First-principles data

## SrGa4O7 (#15), neutral vacant oxygen site (VO), site 8f at 0.12 0.26 0.65, O-rich
DFT (r2SCAN) results
unrelaxed defect formation energy: 4.83 eV
net moment change: 0.0 μ_B

## AuCdSb (#216)
r2SCAN+SOC results
remark: The undoped crystal's own electrons and holes change the coefficient by 10 μV/K or more up to 10²¹ per cm³ at 300 K, up to 10²¹ at 600 K and up to 10²¹ at 900 K, and the second set's often at heavier doping and lower temperature too. Those values hang on the overlap, and on giving electrons and holes the same relaxation time. r2SCAN can close a real gap. HSE06 gives these bands no gap
intrinsic electrical conductivity divided by the relaxation time at 300 K: 400 ×10¹⁸ per Ω m s
intrinsic electrical conductivity divided by the relaxation time at 600 K: 400 ×10¹⁸ per Ω m s
intrinsic electrical conductivity divided by the relaxation time at 900 K: 410 ×10¹⁸ per Ω m s

## Ti4ZrSe10 (#164)
rev-vdW-DF2 results
mean atomic volume: 22.1 Å^3/atom

## ScPd6Zn3 (#11)
DFT (r2SCAN) results
Sc 3d projected DOS at the Fermi level (states/eV per Sc atom): 0.38
Pd 4d projected DOS at the Fermi level (states/eV per Pd atom): 0.13
Zn 3d projected DOS at the Fermi level (states/eV per Zn atom): 0.007

## cubic YOH (F-43m)
DFT-LDA results
calculated bandgap energy: 3.50 eV
expt.: YOH (fcc): optical gap 3.6 eV (film, direct allowed transitions, approximate value)

## Hf4GaSnN2 (#187)
MACE-MPA-0 (machine-learned potential) results
remark: without LO-TO splitting
maximum zone-center phonon frequency (no LO-TO splitting): 332 cm^-1

## Al(001) on TiSi2(001) (C49 structure)
r2SCAN+rVV10 results
interface separation energy: 2.33 J m-2
work of adhesion Wad (at most 2γ_metal): 2.33 J m-2
θc: 18 °
interfacial separation: 1.88 Å

## CrTeSe (#12)
r2SCAN+rVV10 results
saturation magnetization: 0.40 T
degree of spin polarisation at the Fermi energy: 44 %

## ZnIn22SnO32 (R3m)
r2SCAN+rVV10 results
formation energy: -1.69 eV per atom

## SnSiGe2 (#26), neutral germanium-on-silicon antisite (GeSi) (site 2 of 2), 32-atom cell
r2SCAN50 results
calculated largest eigenvalue gap in the neighborhood of the Fermi level: 2.163 eV
calculated E_LUMO − E_HOMO: 2.163 eV

## clinopyroxene ZnSiO3 (#15), vacant zinc site (VZn), site 4e at 0 0.77 0.25, in the growth that favours it most
r2SCAN with HSE06 band edges results
defect formation energy with EF halfway between the VBM and CBM: 1.83 eV

## BaMnIrO6 (P312), at 600 K
r2SCAN+U results
upper cut-off frequency enclosing 50% of the integrated spectral thermal conductivity κ(ω) for 100 nm grains: 63 cm^-1
upper cut-off frequency enclosing 90% of the integrated spectral thermal conductivity κ(ω) for 100 nm grains: 229 cm^-1

## AgBi5Te8 (#216)
r2SCAN+rVV10 results
rate of change of the band gap with pressure: -14.0 meV/GPa
calculated volume deformation potential of the band gap aV: 0.59 eV
calculated V(∂Eg^dir/∂V): 0.27 eV
bulk modulus −V(∂P/∂V): 42.4 GPa

## NiTi3S6 (#163)
DFT (r2SCAN) results
average phonon frequency of the Ni atoms: 133 cm^-1
average phonon frequency of the Ti atoms: 199 cm^-1
average phonon frequency of the S atoms: 269 cm^-1

## OsNiF6 (#148)
DFT (r2SCAN) results
density: 6.163 g/cm³
a: 4.960 Å
lattice constant c: 13.77 Å

## Sr2TiO3F2 (#129)
SevenNet-l3i5 (machine-learned potential) results
lowest optical phonon frequency at Γ (imaginary shown as negative): 44.41 cm^-1

## ZrPtGe (#216)
DFT (r2SCAN) results
electron–LO-phonon coupling constant αe: 0.285
polaron binding energy E_pol (electron): 7.5 meV
electron polaron effective mass: 1.2 m0
hole Fröhlich coupling constant: 0.235
E_bind of the hole polaron: 6.2 meV
polaron effective mass mp* (holes): 0.76 m0

## DyCd2 (#191)
DFT (r2SCAN) results
formation energy: -0.38 eV per atom

## NbPd5Al4 (#123)
DFT (r2SCAN) results
K0: 179 GPa

## K3La2SmS6 (#12)
hybrid DFT (HSE06) results
remark: 4f levels left out
calculated direct band gap: 3.60 eV

## (100)-oriented CoPt3 surface (#139), 3.8 Å film
BEEF-vdW results
WF: 5.54 eV

## LaPtGa4 (#63)
DFT (r2SCAN) results
R(450 nm): 59 %
R(550 nm): 62 %
R(633 nm): 64 %
R(650 nm): 64 %

## Cs2PuCl4F2 (C2/m)
r2SCAN+U results
mean Cs Bader volume: 38.3 Å³
mean Pu Bader volume: 17.5 Å³
mean Cl Bader volume: 34.3 Å³
mean F Bader volume: 19.2 Å³

## NbFe2 (P6222)
r2SCAN+rVV10 results
formation energy: 0.20 eV per atom
expt.: NbFe2 (P63/mmc): formation enthalpy -0.16 eV/atom (298 K)

## Pd4CoNi (P4/nmm)
PET-OMat-S (machine-learned potential) results
elastic tensor component C44: 94.12 GPa
max. Γ phonon freq. (computed cell): 233.2 cm^-1
Poisson's ratio (Hill): 0.325
longitudinal sound speed in the polycrystalline material: 4.786 km/s
speed of sound (shear waves, polycrystal): 2.437 km/s
θD from the mean sound velocity: 337.8 K

## Bi2Se2S (#62), substitutional tin impurity at the bismuth site (SnBi), site 4c at 0.01 0.25 0.17, in the growth that favours it most
r2SCAN+rVV10 with HSE06 band edges results
remark: further charges may be stable
E_f(q = +1, EF = E_VBM): 0.01 eV
E_f(q = 0, EF = E_VBM): 0.69 eV
E_f(q = -1, EF = E_VBM): 1.34 eV

## Nb3IrRu2 (P4/mmm)
PET-OMat-S (machine-learned potential) results
lowest optical phonon frequency at Γ (imaginary shown as negative): 55.76 cm^-1

## BaYPd8B2 (#191)
DFT (r2SCAN) results
mean atomic volume: 16.6 Å^3/atom

## Zr3AlC2 MAX phase
DFT (r2SCAN) results
K0: 150 GPa

## SrFe2As2 (#139), iron–strontium anti-site defect pair, charge: 0
DFT (r2SCAN) results
remark: ends as another defect, in which an exchanged atom lies far from the site that it was given
site-exchange energy for two neighboring atoms: 4.41 eV

## SbAsTe3 (#11), on the lattice of BiAsTe3
hybrid DFT (HSE06) results
calculated lowest direct band-gap energy E_dir: 0.830 eV

## YTeO3(NO3) (#64), electrons as charge carriers
HSE06+SOC results
remark: The electrons are so heavy that they may hop rather than move in bands, which the calculation assumes
absolute Seebeck coefficient S(T = 900 K) at doping level N = 1e+18 cm⁻³: -814 μV K⁻¹
absolute Seebeck coefficient S(T = 900 K) at doping level N = 1e+19 cm⁻³: -616 μV K⁻¹
absolute Seebeck coefficient S(T = 900 K) at doping level N = 1e+20 cm⁻³: -417 μV K⁻¹
absolute Seebeck coefficient S(T = 900 K) at doping level N = 1e+21 cm⁻³: -217 μV K⁻¹